Simulation summary

Task: estimate the r2SCAN meta-GGA result for Hf2ZrNi4Ge4 (space group Immm).
Answer: permittivity at 633 nm (ε1) 7.2 and permittivity at 633 nm (ε2) 20